1. Al2LaSi2 in P4/mmm: PET-OMAD-S (machine-learned potential) unit cell volume (Z = 1) 93.57 Å³
2. Li2AlBS4 in I-4: HSE unit cell volume 276.3 Å³, number of atoms in the cell 16, volume per atom 17.27 Å³
3. B2 RhAl in Pm-3m: r²SCAN unit cell volume 26.40 Å³, number of formula units Z 1
4. In4AlSb2As3 in C2: PET-OMat-S (machine-learned potential) unit cell volume 617.6 Å³, number of atoms in the cell 20
5. Ni2Ga3 in P-3m1: r²SCAN unit cell volume (Z = 1) 67.95 Å³
6. Sr2Pb2GdCu3O8 in P4/mmm: r²SCAN unit cell volume 229.9 Å³, number of atoms in the cell 16
7. BaLaN in P4/nmm: r2SCANh unit cell volume (6 atoms) 195.6 Å³
8. Er2ScNi2 in I4/mmm: r²SCAN unit cell volume 198.2 Å³, number of atoms in the cell 10
9. Ru (ruthenium): OFR2 unit cell volume 26.76 Å³, number of atoms in the cell 2
10. PbGeO4 in Pnc2: r²SCAN unit cell volume (12 atoms) 137.0 Å³
11. ZnHg2TeSe2 in Cmc21: SG4 unit cell volume (24 atoms) 681.0 Å³
12. Zr2PtNi3In2 in P-4m2: vdW-DF3-opt1 unit cell volume 127.5 Å³, number of formula units Z 1
13. Sc2CS in R-3m: r2SCAN-L unit cell volume (hexagonal axes) 182.0 Å³, number of formula units Z 3
14. Mg3Al2Si3O12 garnet: MS2 unit cell volume (160 atoms) 1494 Å³
15. Zr6Pb3C4 in P-6m2: GGA-PBEsol unit cell volume 226.8 Å³, number of atoms in the cell 13
16. NaLiAs2S4 in Pc: r²SCAN unit cell volume 350.6 Å³, number of formula units Z 2